Calculated properties

* triclinic Tc(HF2)F4 in P-1: r2SCAN+rVV10 mh* at 8° from [111] 4.5 mₑ, mh* at 7° from [1−10] 13 mₑ, mh* at 3° from [11−1] 45 mₑ
* CsBaAs in Pnma: r2SCAN+rVV10 effective mass of holes in the b direction 0.92 mₑ, a-axis hole mass mh,a 1.6 mₑ, hole effective mass along c 1.7 mₑ
* monoclinic ZnSc2(SeO3)4 in Pc: DFT-r2SCAN hole effective mass mh* at 3° from [001] 12 mₑ, effective mass of holes in the b direction 28 mₑ, hole effective mass at 3° from the normal to the bc plane 45 mₑ
* monoclinic K4Sr2SiP4 in Cc: r2SCAN+rVV10 effective mass of holes in the b direction 2.8 mₑ, hole effective mass mh* at 7° from [001] 3.5 mₑ, hole effective mass at 7° from the normal to the bc plane 5.6 mₑ
* monoclinic Tl3TeCl in C2/m: r2SCAN+rVV10 effective mass of holes in the b direction 0.33 mₑ, mh* at 7° from [101] 0.87 mₑ, mh* at 3° from [10−1] 1.6 mₑ
* monoclinic CaFeO2I in C2/m: r2SCAN+U effective mass of holes in the b direction 0.31 mₑ, a-axis hole mass mh,a 17 mₑ
* rhombohedral NiTcF6 in R-3: r2SCAN+U mh* (ab plane) 12 mₑ, hole effective mass along c 8.4 mₑ
* triclinic C16H12N4O2S in P-1: r2SCAN+rVV10 hole effective mass at 10° from the normal to the ac plane 0.46 mₑ, hole mass 7° off the a-axis 3.1 mₑ
* orthorhombic KTl2VCl5 in Immm: r2SCAN+U+rVV10 effective mass of holes in the b direction 4.2 mₑ
* LiCaMnH8 in I-4: DFT-r2SCAN mh* (ab plane) 6.1 mₑ
* monoclinic Ba4PSe2Br in P2/m: r2SCAN+rVV10 effective mass of holes in the b direction 0.37 mₑ, m*h (∥ [101]) 1.1 mₑ, m*h (∥ [10−1]) 5.5 mₑ
* rhombohedral NiSn(BO3)2 in R-3: r2SCAN+U mh* (ab plane) 1.5 mₑ, hole effective mass along c 3.5 mₑ
* monoclinic CsPb3Br7 in C2/m: r2SCAN+rVV10 effective mass of holes in the b direction 0.95 mₑ, hole effective mass mh* at 14° from [001] 1.6 mₑ, hole effective mass at 14° from the normal to the bc plane 2.0 mₑ
* orthorhombic RbPb2PuCl8 in Pmmm: r2SCAN+rVV10 a-axis hole mass mh,a 3.3 mₑ
* Rb2NpI5Cl in I4mm: r2SCAN+rVV10 mh* (ab plane) 2.6 mₑ, hole effective mass along c 1.7 mₑ
* monoclinic RbUF5 in P21/c: r2SCAN+U hole effective mass along c 9.1 mₑ